## GaWMoO6 [Pc]
r²SCAN+U and HSE06 results
remark: signs depend on the cell's orientation
e31 coefficient: 0.09 C/m²
e32 coefficient: 0.10 C/m²
e33 coefficient: -0.09 C/m²
e35 coefficient: -0.18 C/m²